HfTe4 (P4/mcc, #124) | DFT-r2SCAN | proportion of the positive part of the thermal expansion coefficient α at 300 K cancelled by phonons with Grüneisen parameter γ < 0, from the r2SCAN functional 0.00 % | r2SCAN full-QHA average linear CTE at 300 K 12.5 10⁻⁶/K | largest principal value of the r²SCAN thermal expansion tensor at 300 K 12.6 10⁻⁶/K | minimum principal CTE α_min at 300 K (r2SCAN) 11.6 10⁻⁶/K | coefficient of linear thermal expansion α along the lowest-expansion axis (300 K, r²SCAN) 11.6 10⁻⁶/K
RhLaP (I4_1md, #109) | DFT-r2SCAN | proportion of the positive part of the thermal expansion coefficient α at 300 K cancelled by phonons with Grüneisen parameter γ < 0, from the r2SCAN functional 0.00 % | r2SCAN full-QHA average linear CTE at 300 K 9.5 10⁻⁶/K